Calculated properties

According to r2SCAN, monoclinic Na<sub>3</sub>Mn<sub>2</sub>PuSe<sub>6</sub> [C2/m, No. 12] has a μ_0M_s of 0.54 T and a spin polarization of the density of states at the Fermi level of 100 %.
At the r2SCAN+rVV10 level, orthorhombic Ba<sub>2</sub>CdUS<sub>5</sub> [Cmc2<sub>1</sub>, No. 36] shows a μ_0M_s of 0.097 T.